DFT results

## Sr3Mg2Cu4 (C2/m)
r²SCAN results
shortest Cu–Cu bond length: 2.55 Å
shortest Mg–Cu bond length: 2.61 Å
shortest Sr–Cu bond length: 3.11 Å

## C10H22N4O8 (P1)
r2SCAN+rVV10 results
shortest H–O bond length: 0.97 Å
shortest H–N bond length: 1.01 Å
shortest C–H bond length: 1.09 Å
shortest C–O bond length: 1.23 Å
shortest C–N bond length: 1.33 Å